Calculated properties

IrBi2 (Pnnm) was studied in r2SCAN+rVV10, where its a-axis plasma frequency equals 4.02 eV, its plasma frequency ωp along b equals 3.39 eV, its c-axis plasma frequency equals 4.46 eV and its plasma frequency maximized over polarization directions equals 4.46 eV.

3R-TaS2 (R3m) was studied in r²SCAN, where its a-axis plasma frequency equals 3.64 eV, its plasma frequency ωp along b equals 3.64 eV and its c-axis plasma frequency equals 0.56 eV.